Computed values

Q: What does r²SCAN give for BaAgAuS2 (Cmme, no. 67)?
A: The computed minimum direct band gap with spin-orbit coupling is 1.02 eV.

Task: estimate the r2SCAN+rVV10 result for Na2Pb2US6 (C2/m).
Answer: C44 16.2 GPa, C55 16.9 GPa, C66 20.8 GPa, C15 -6.8 GPa, C25 5.4 GPa and C35 -2.5 GPa

Q: What does r²SCAN give for LaAuAl6 (P4/mmm, no. 123)?
A: The spectral position of the reflectivity minimum is 620 nm and the dip reflectivity R_dip is 55 %.

Task: estimate the PBEsol result for YPdGeSi (Cmcm, no. 63) (+1.5% biaxial strain in the (010) plane, other dimensions held).
Answer: computed bandgap energy 0.00 eV

Task: estimate the HSE06 result for Ag2H2P2O7 (Fddd, no. 70).
Answer: computed bandgap energy 4.02 eV

Q: What does r²SCAN give for Y4Zn3Sn (R-3m, no. 166)?
A: The ρλ product along the least favorable axis is 31.7 ×10⁻¹⁶ Ω m².

Q: What does r²SCAN give for Ti3C2O2 (R-3m)?
A: The magnetic moment per atom is 0.00 μB per atom.

Q: What does DD-RSH-CAM give for a Ta-on-Sc antisite in ScTaO4 (Pnc2, no. 30)?
A: The (2+/+) defect level above the top of the valence band is 5.00 eV, the (2+/+) defect level below the bottom of the conduction band is 1.35 eV, the (-/2-) defect level above the top of the valence band is 5.77 eV and the (-/2-) defect level below the bottom of the conduction band is 0.59 eV.

Task: estimate the r²SCAN result for Cu12Mo3O16(SO4)5 (Pm).
Answer: distance to the convex hull 10 meV per atom, cohesive energy (E_coh) 4.51 eV/atom and ρ_calc 4.43 g/cc

Task: estimate the r2SCAN+rVV10 result for Ba2Ca2Sb2F (I4/mmm, no. 139).
Answer: DOS at EF with SOC 0.51 per eV per atom

Task: estimate the r2SCAN+rVV10 result for SrYCuTeS2 (Cmcm).
Answer: EFG Vzz (Cu) 2.56 ×10²¹ V/m², quadrupole asymmetry parameter for copper 0.40, magnitude of e²qQ/h at the Cu site 13.6 MHz, max. NQR freq. (Cu) 6.99 MHz, EFG Vzz (Te) -8.54 ×10²¹ V/m² and quadrupole asymmetry parameter for tellurium 0.80

Q: What does HSE06+D3 give for SrPtCl6 (R-3m, no. 166) (remark: doubtful: it relaxed to a cell whose proportions differ from the given one's by over 8%)?
A: The volume is 28.1 Å³ per atom.

Q: What does PBEsol give for FrCdCl3 (Pm-3m, no. 221) (+1.5% shear strain between [110] and [001])?
A: The lowest optical-branch frequency at the BZ center (negative for an imaginary mode) is 44.70 cm^-1, the mean high-frequency relative permittivity is 3.695 and the mean long-wavelength refractive index is 1.922.

Q: What does r2SCAN+rVV10 shifted to the HSE06 gap give for La4N2Se3 (C2/m, no. 12)?
A: The n (λ = 589 nm, E at 25° to c) is 2.75, the index of refraction for b-polarized light (589 nm) is 2.80 and the 589 nm refractive index along an indicatrix axis inclined at 59° to a is 2.85.

Task: estimate the r2SCAN+rVV10 result for SbP2 (C2/m, no. 12).
Answer: number of 5s electrons per antimony atom in filled states 1.8, occupied Sb 5s band center relative to the Fermi level -8.78 eV, number of 5p electrons per antimony atom in filled states 3.0, occupied Sb 5p band center relative to the Fermi level -2.85 eV, number of 3p electrons per phosphorus atom in filled states 3.3 and occupied P 3p band center relative to the Fermi level -4.22 eV

Q: What does r²SCAN give for TiIrCuZn (I-4m2, no. 119)?
A: The volume is 13.7 Å³ per atom.

Task: estimate the r²SCAN result for TiVMo14 (Cmmm).
Answer: L* value 82, CIELAB red-green coordinate a* 0.00, b* 2 and C*ab 2

Q: What does HSE06 with spin–orbit coupling give for valence-band holes in Sb2Se2S (R-3m, no. 166)?
A: The peak relaxation-time-normalized power factor at room temperature is 19 ×10¹⁰ W/(m K² s) and the peak relaxation-time-normalized power factor at 600 K is 46 ×10¹⁰ W/(m K² s).

Q: What does r²SCAN give for a dilute Sn solute in Zr4CuP (P4/mcc) (remark: it replaces Cu; with a chemical potential of -0.27 eV for the replaced atom)?
A: The solution energy E_sol (elemental solute reference) is -1.33 eV.

Q: What does r²SCAN give for Sr4Mg3 (I4/mmm, no. 139)?
A: The optical reflectivity R at 450 nm is 62 %, the optical reflectivity R at 550 nm is 69 %, the optical reflectivity R at 633 nm is 68 % and the optical reflectivity R at 650 nm is 68 %.

Task: estimate the r²SCAN result for YNi2As2 (P4/nmm, no. 129).
Answer: ħω_p 3.90 eV, root mean square (RMS) electron velocity on the Fermi surface 5.30 ×10⁵ m/s, bulk resistivity × electron mean free path 18.0 ×10⁻¹⁶ Ω m², plasma frequency along the direction where it is lowest 3.09 eV, largest principal value of ωp 4.25 eV and ρ0λ along the best axis 14.8 ×10⁻¹⁶ Ω m²

Q: What does r²SCAN give for LiTaO3 (C2/m, no. 12)?
A: The effective mass of holes at an angle of 3° to [10−1] is 5.2 m_e, the m*h,b is 9.4 m_e and the effective mass of holes at an angle of 20° to [101] is 28 m_e.

Q: What does HSE06 give for K2PdS2 (Immm, no. 71)?
A: The computed bandgap energy is 2.23 eV.

Q: What does r2SCAN+rVV10 with HSE06 band edges give for Ca2ZnN2 (001) with a SnO (001) overlayer?
A: The VBO (SnO relative to Ca2ZnN2) is -0.16 eV and the CBO (SnO relative to Ca2ZnN2) is -1.51 eV.

Task: estimate the PBEsol result for YPt2GaSi (P4/nmm, no. 129).
Answer: ΔEf -1.09 eV/atom

Task: estimate the r2SCAN+rVV10 result for In6GaBi2 (Amm2).
Answer: occupied Ga 4p band center relative to the Fermi level -3.71 eV, number of 6s electrons per bismuth atom in filled states 1.7, occupied Bi 6s band center relative to the Fermi level -10.76 eV, number of 6p electrons per bismuth atom in filled states 3.1 and occupied Bi 6p band center relative to the Fermi level -2.84 eV

Task: estimate the HSE06 result for the (001) surface of Pd3Au8 (C2/m) (9.9 Å film).
Answer: density of states within about 0.2 eV of the Fermi energy 0.237 states/eV per atom

Q: What does r²SCAN give for Fe3CoAl4 (P4/mmm, no. 123)?
A: The magnetic moment per atom is 0.12 μB per atom.

Q: What does r2SCAN+rVV10 give for P63/mmc Tc(0001) on Cmc21 Si2N2O(110) (remark: this method failed a lab check: work of separation)?
A: The W_sep is 2.40 J/m^2.

Q: What does r2SCAN+rVV10 give for amorphous HfLaOx (Hf:La = 64:36) (remark: a learned potential made the glass; this method failed its lab check; its conductivities tend to be low)?
A: The κAF at room temperature is 0.783 W/m-K and the thermal diffusivity D at room temperature is 0.333 mm²/s.

Task: estimate the r2SCAN+rVV10 result for K3NdPm2Te6 (C2/m).
Answer: average electron effective mass 0.48 m_e

Task: estimate the r²SCAN result for Dy(SeO3)Cl (Pnma, no. 62) (at 600 K).
Answer: cutoff frequency for 50% of the phonon heat transport 44 cm^-1 and cutoff frequency for 90% of the phonon heat transport 175 cm^-1